According to DFT (r2SCAN), WNi2Ir [I-4m2] has a shear modulus of 123 GPa, a tensile modulus of 325 GPa, a Poisson's ratio ν of 0.32, a D_calc of 16.2 g/cm³, a bulk modulus of elasticity of 306 GPa and a universal anisotropy index (5G_V/G_R + K_V/K_R − 6) of 0.81. According to MS-B86bl, Ni7Al [I4/mmm] ((100)-plane biaxial strain: -0.75%) has a calculated electronic band gap of 0.00 eV. At the hybrid DFT (HSE06) level, a-Al0.41Si0.35La0.24OxNy (N/(N+O) = 0.34) (remark: a learned potential made the glass) shows a calculated band gap including tail states of 3.989 eV. According to DFT (r2SCAN), La2CoIr3Si4 [P-4m2] has an avg. Bader charge (La) of 1.60 e, an avg. Bader charge (Co) of -0.20 e, an avg. Bader charge (Ir) of -1.91 e and an avg. Bader charge (Si) of 0.68 e. According to the study of doping limits (r2SCAN, against HSE06's band edges), YSc5N6 [C2/m] has an n-type doping limit below the CBM of -2.23 eV and a Fermi-level limit for hole doping, measured upward from the top of the valence band of -0.06 eV. At the r2SCAN+U level, UGeO4 [I41/a] shows a magnitude of the O quadrupole coupling constant of 5.87 MHz and a highest ν_NQR(O) of 1.72 MHz. At the DFT (r2SCAN) level, Ni6PdPt2 [P4_2/mnm] shows a net magnetization of 0.65 μB per atom. According to DFT (r2SCAN), ScGa2/c-BN (110) has an interfacial energy of 2.50 J m-2. At the Boltzmann equation in r2SCAN, with Al's mass set to 69.7 level, chalcopyrite CuAlS2 [I-42d] (temperature: 300, mass of: Al, mass: 69.7) shows a κ_l,avg (300 K, BTE, r2SCAN, mass of one element modified) of 9.77 W/(m K), a largest principal value of the r2SCAN BTE lattice thermal conductivity tensor at room temperature with the mass of one element artificially altered of 10.21 W/(m K), a lattice thermal conductivity along the least conductive direction at room temperature (BTE, r2SCAN, one element's atomic mass modified) of 9.54 W/(m K), a r2SCAN-BTE phonon thermal conductivity anisotropy factor (highest/lowest direction) at room temperature after changing the atomic mass of one element of 1.07, a direction-averaged κ_L at room temperature without isotope scattering (r2SCAN phonon BTE, modified atomic mass for one element) of 9.81 W/(m K) and a mean fractional linewidth ⟨Γ/ω⟩ at room temperature from the phonon BTE (r2SCAN, one element assigned a different mass) of 3.17 %. According to r2SCAN+rVV10 shifted to the HSE06 gap, Rb2Ag2PaSe4 [C2/m] has a calculated optical absorption onset relative to E_g of 0.95 eV, an energy at which direct absorption first reaches 10 per micrometre of 3.76 eV, a direct absorption coefficient at 589 nm of 0.57 per μm and a η_max of an ideal 0.5 μm thick solar cell (direct transitions only) of 10.0 %. According to r2SCAN+rVV10, FeTaTe2 [P21/c] has an abs(m_spin) on Fe (SOC) of 2.37 μB, an abs(m_spin) on Ta (SOC) of 0.23 μB and a net spin magnetisation including spin-orbit coupling of 2.00 μB per formula unit. According to HSE06 + SOC, n-type conduction in Sr7W4O19 [C2/m] has a (PF/τ)_max (300 K) of 14 ×10¹⁰ W/(m K² s), a (PF/τ)_max (600 K) of 24 ×10¹⁰ W/(m K² s) and a (PF/τ)_max (900 K) of 27 ×10¹⁰ W/(m K² s). At the r2SCAN with HSE06 band edges level, the C_O defect in Ge2ON2 [Cmc2_1] (remark: further charges may be stable) shows an unpaired-electron count n_unp at a net charge of +4 of 0.00, an unpaired-electron count n_unp at a net charge of +3 of 1, an unpaired-electron count n_unp at a net charge of +2 of 0.00, an unpaired-electron count n_unp at a net charge of 0 of 0.00 and an unpaired-electron count n_unp at a net charge of -1 of 1. According to DFT (PBEsol), FePtPdMn [I-4m2] has a cell parameter a of 3.866 Å, a unit cell dimension c of 7.256 Å, a D_calc of 12.62 g/cm³ and a mean distance to the closest neighbouring atom of 2.651 Å. According to r2SCAN+rVV10, C32H28CuN4O8 [P-1] has an avg. Bader charge (N) of -1.25 e, an avg. Bader charge (H) of 0.06 e, an avg. Bader charge (Cu) of 1.18 e, an avg. Bader charge (C) of 0.37 e and an avg. Bader charge (O) of -1.19 e. According to DFT (r2SCAN), EuF3 [Pnma] has a volume magnetization μ_0M of 1.37 T.